{"formula": "triclinic CrTi2O5", "sg": "P-1", "xc": "r²SCAN+U", "hole mass (at 20° from the normal to the bc plane) [m_e]": 3.6, "hole mass (at 25° from c) [m_e]": 5.8, "hole mass (at 34° from the normal to the ac plane) [m_e]": 46}
{"formula": "orthorhombic Th2O(PO4)2", "sg": "Cmce", "xc": "DFT-r2SCAN", "hole mass (along b) [m_e]": 2.0, "hole mass (along c) [m_e]": 5.1, "hole mass (along a) [m_e]": 13}